## InTe (space group P-6m2), at 300 K
r2SCAN+rVV10 results
force from third-order IFCs as % of that from second-order IFCs at classical thermal displacements: 19
percentage of the inverse lifetime of heat-carrying phonons due to four-phonon collisions: 17
percentage of lattice thermal conductivity from wave-like tunnelling: 1

## Al2Cu2Pd2TiMg (space group P-4m2, no. 115)
r²SCAN results
average Bader volume of Mg: 5.3 Å3
average Bader volume of Ti: 9.7 Å3
average Bader volume of Pd: 23.6 Å3
average Bader volume of Cu: 16.9 Å3
average Bader volume of Al: 9.5 Å3

## CuAlS2 (space group P63/mmc)
DFT-LDA results
softest optical mode frequency at q = 0 (negative if unstable): 22.98 cm^-1
⟨ε∞⟩: 7.211
direction-averaged n(0): 2.685
experimental value: CuAlS2 (chalcopyrite, I-42d): refractive index = 2.4

## Ca2RhSi (space group R3m)
r2SCAN+rVV10 results
calculated single-layer band gap: 0.00 eV

## HgAgAsS3 (space group Cc, no. 9), electrons
r2SCAN with spin–orbit coupling results
absolute Seebeck coefficient S(T = 300 K) at doping level N = 1e+18 cm⁻³: -448 uV/K
absolute Seebeck coefficient S(T = 300 K) at doping level N = 1e+19 cm⁻³: -253 uV/K
absolute Seebeck coefficient S(T = 300 K) at doping level N = 1e+20 cm⁻³: -87 uV/K
absolute Seebeck coefficient S(T = 300 K) at doping level N = 1e+21 cm⁻³: -32 uV/K

## SnFeSc2C (space group P4/mmm, no. 123)
r²SCAN results
rigidity modulus: 72.1 GPa
elastic modulus: 178 GPa
Poisson's ratio σ: 0.23
calculated density: 5.56 g/cm^3
modulus of hydrostatic compression: 111 GPa
universal anisotropic index: 0.17

## Fm-3m ZrO2(111)/C2/m HgCdO2(100)
r2SCAN+rVV10 results
work of separation W_sep: 1.54 J/m^2
shortest nearest-neighbor distance across the interface: 2.17 Å
interfacial dipole shift: 0.758 eV

## InZnBa (space group P63/mmc, no. 194)
r²SCAN results
ρ × λ (worst axis): 56.3 ×10⁻¹⁶ Ω m²

## In2Au3Li3 (space group R3m, no. 160)
r²SCAN results
Drude plasma frequency: 6.44 eV
rms electron group velocity at EF: 10.2 ×10⁵ m/s
bulk resistivity × electron mean free path: 12.6 ×10⁻¹⁶ Ω m²
minimum plasma frequency: 5.61 eV
largest principal value of ωp: 6.82 eV
best-axis ρλ: 11.4 ×10⁻¹⁶ Ω m²

## AgInSiS4 (space group I-4)
r²SCAN results
k²_max (thickness-shear mode): 4.1 %
maximum e31,f: 0.35 C/m²
maximum piezoelectric energy-harvesting figure of merit (FOM): 1.5 GPa

## IGZO (InGaZnO4) (space group P2/m, no. 10), pair made of Al incorporated on the Zn sublattice and the F interstitial (Al_{Zn}–F_{i}), long-range-ordered alloy
r²SCAN results
remark: F_i can rearrange into a lower defect
binding energy Eb (positive means attraction) for (Al_{Zn}-F_{i}) (q = 0) from Al_{Zn} (q = +1) + F_{i} (q = -1): 0.71 eV

## Cu4TlSe3 (space group P4/mmm, no. 123)
r²SCAN results
hyperbolic spectral bandwidth Δ(ħω): 0.00 eV
mean imaginary dielectric constant ε₂ due to interband transitions at wavelengths of 800 to 2500 nm: 4.8

## Fe2AlO5B (space group Pbam, no. 55)
r2SCAN+U shifted to the HSE06 gap results
direct absorption onset at α = 1 μm⁻¹: 3.72 eV
calculated absorption onset energy minus bandgap: 0.94 eV
direct absorption onset at α = 10 μm⁻¹: 6.16 eV
direct-transition absorption coefficient α(589 nm): 0.00 per μm
ideal solar cell efficiency for a 0.5 μm thick absorber with direct absorption only: 2.4 %

## amorphous Be2P2O7 on 4H-SiC
r²SCAN results
remark: a learned potential made the glass
ρ (insulator): 2.151 g/cm^3
insulator ε∞: 2.143

## C7H14O6P2 (space group C2/c)
r2SCAN+rVV10 results
electron DOS effective mass: 1.2 m_e
conduction band effective density of states Nc at 300 K: 3.3e+19 cm^-3
energy of the next conduction band above the lowest one: 0.46 eV
effective mass of holes: 37 m_e
density of states effective mass of holes: 23 m_e
VB effective density of states at 300 K: 2.7e+21 cm^-3

## Zn4ScCa (space group Pmmm, no. 47)
r²SCAN results
rigidity modulus: 40.4 GPa
elastic modulus: 100 GPa
Poisson's ratio σ: 0.24
calculated density: 5.11 g/cm^3
modulus of hydrostatic compression: 60.5 GPa
universal anisotropic index: 0.55

## NbTa2C2 (space group C2/c, no. 15)
r²SCAN results
remark: metallic, and in good metals electrons carry most of the heat
electronic thermal conductivity from the Wiedemann–Franz law at 300 K: 38 W/mK
K/G: 1.80
longitudinal speed of sound: 6.02 km/s
transverse wave speed cT: 3.40 km/s
mean sound speed: 3.78 km/s
characteristic Debye temperature Θ: 479 K
minimum phonon thermal conductivity: 1.3 W/mK

## silver tetracyanoborate (AgBC4N4) (space group P-43m, no. 215), Ca incorporated on the Ag sublattice (Ca_{Ag}), 1/4 substitution
BEEF-vdW results
energy of substitution: -2.50 eV

## Hg3Pd2Dy3 (space group P-62m, no. 189)
r²SCAN results
energy released on reaction with solid magnesium: 0.45 eV per Mg atom
first-step mass gain due to Mg uptake: 1.9 %

## ErAgS2 (space group I41md)
r2SCAN with spin–orbit coupling results
undoped electrical conductivity over relaxation time along the a axis at 900 K: 0.0027 ×10¹⁸ per Ω m s
intrinsic c-axis conductivity normalised by the relaxation time τ at 900 K: 0.0018 ×10¹⁸ per Ω m s

## Y4C5 (space group Pbam, no. 55)
r2SCAN+rVV10 results
magnetic moment per atom: 0.00 μ_B/atom

## Ni2ScGe (space group Fm-3m, no. 225), spin-orbit: if heavy
r²SCAN results
electrical resistivity of a square nanowire 8 nm wide at 300 K (r2SCAN, with any SOC correction): 109.2 μΩ cm

## Heusler YPd2Pb (space group Fm-3m)
r²SCAN results
ΔEf: -0.74 eV per atom

## In4S3 (space group Pnnm, no. 58), temperature: 600, bands: hse06, carriers: electrons, doping: 19
strained cells' levels (r2SCAN, without spin-orbit coupling) results
deformation potential constant E1 for electrons: 2.0 eV

## Sc3Sb2S (space group P-3m1, no. 164), neutral Sb vacancy (V_{Sb}), 24-atom simulation cell
r²SCAN results
electronic density of states near the Fermi level (within about 0.4 eV): 0.434 states/eV per atom

## Pmmn CuTe(001)/Cmcm Ca3VN3(001)
r2SCAN+rVV10 results
shortest nearest-neighbor distance across the interface: 2.70 Å
interfacial dipole shift: 2.01 eV

## ZnxPb1−xSe (x = 0.943) (space group F-43m, no. 216), random alloy
r²SCAN results
volume: 23.5 Å³/atom

## Cs3BAs2 (space group C2/c, no. 15)
r2SCAN+rVV10 results
stiffness coefficient c46: 0.9 GPa

## Eu4Bi2O (space group I4/mmm)
r2SCAN+rVV10 results
ΔEf: -1.72 eV per atom

## Pm-3m KZnF3(110)/F-43m BeTe(110)
r2SCAN+rVV10 results
work of separation W_sep: 1.15 J/m^2
shortest nearest-neighbor distance across the interface: 1.50 Å
interfacial dipole shift: -0.147 eV

## Ag2LaCaAs2 (space group P-3m1, no. 164)
GGA-PBEsol results
electron-phonon resistivity at 300 K: 56.4 μΩ cm

## SnHgSe (space group Cmme, no. 67)
r2SCAN+rVV10 results
spectral width of the hyperbolic region: 0.00 eV
C* (CIE L*C*h): 3
lightness L*: 80.2
red–green coordinate a*: -2
b* (yellowness/blueness): -2
minimum ħω_p over polarizations: 2.99 eV